| compound | symmetry | functional | result |
|---|---|---|---|
| Zn2GeSiP4 | I-4 | r2SCAN+rVV10 | shear modulus 57 GPa; Young's modulus 142 GPa |
| yttrium bismuth oxide (Y3Bi5O12) | I-43m | DFT-r2SCAN | shear modulus 42.1 GPa; Young's modulus 105 GPa; Poisson ratio 0.25; density 7.53 g/cm³; hydrostatic bulk modulus 69.6 GPa; universal anisotropy index 0.16 |
| Ni2ZnP | Pnma | DFT-r2SCAN | shear modulus 63.0 GPa; Young's modulus 167 GPa; Poisson ratio 0.33; density 7.44 g/cm³; hydrostatic bulk modulus 158 GPa; universal anisotropy index 1.1 |
| indium tungsten oxide (In2WO4) | Fd-3m | DFT-r2SCAN | shear modulus 7 GPa; Young's modulus 21 GPa |